Computed values

Ru2 Sn13 (space group P-1, No. 2)
functional: r2SCAN
N(E_F) including spin-orbit coupling: 0.39 per eV per atom

ScZn2Sn (space group P4/mmm)
functional: r2SCAN
N(E_F) including spin-orbit coupling: 0.27 per eV per atom

Ba1 La1 Rh2 Sb2 (space group P-3m1, No. 164)
functional: r²SCAN+rVV10
N(E_F) including spin-orbit coupling: 0.81 per eV per atom

Pd4 Sb3 Sr2 (space group Cmce, No. 64)
functional: r2SCAN
N(E_F) including spin-orbit coupling: 0.34 per eV per atom

Al8 Ir2 Zn1 (space group C2/m, No. 12)
functional: r2SCAN
N(E_F) including spin-orbit coupling: 0.22 per eV per atom
SOC-corrected cohesive energy: 4.41 eV atom⁻¹

Hf1 Mg3 Pt4 (space group Pmma, No. 51)
functional: r2SCAN
N(E_F) including spin-orbit coupling: 0.24 per eV per atom
SOC-corrected cohesive energy: 4.94 eV atom⁻¹

As2 Bi1 Sb3 Sc6 (space group C2/m, No. 12)
functional: r2SCAN
N(E_F) including spin-orbit coupling: 0.16 per eV per atom

Ag2 La5 Sb1 (space group I4/mcm, No. 140)
functional: r2SCAN
N(E_F) including spin-orbit coupling: 1.01 per eV per atom

PtCu4Au (space group Immm)
functional: r2SCAN
N(E_F) including spin-orbit coupling: 0.36 per eV per atom

Nb3 S8 Ta1 (space group R-3m, No. 166)
functional: r²SCAN+rVV10
N(E_F) including spin-orbit coupling: 0.58 per eV per atom
SOC-corrected cohesive energy: 5.54 eV atom⁻¹

Ag2 Ir1 Zn8 (space group Immm, No. 71)
functional: r2SCAN
N(E_F) including spin-orbit coupling: 0.26 per eV per atom

As4 Ir1 Rh3 Sr2 (space group P-4m2, No. 115)
functional: r2SCAN
N(E_F) including spin-orbit coupling: 0.52 per eV per atom

Ba1 In1 Pd2 Sb1 (space group P4/nmm, No. 129)
functional: r²SCAN+rVV10
N(E_F) including spin-orbit coupling: 0.34 per eV per atom

Pt9 Ta1 Zn2 (space group P4/mmm, No. 123)
functional: r2SCAN
N(E_F) including spin-orbit coupling: 0.66 per eV per atom
SOC-corrected cohesive energy: 5.26 eV atom⁻¹

MgWB4 (space group Immm)
functional: r2SCAN
N(E_F) including spin-orbit coupling: 0.17 per eV per atom
SOC-corrected cohesive energy: 5.96 eV atom⁻¹

CuPt-ordered InGaSb2 (space group R3m)
functional: r²SCAN+rVV10
N(E_F) including spin-orbit coupling: 0.00 per eV per atom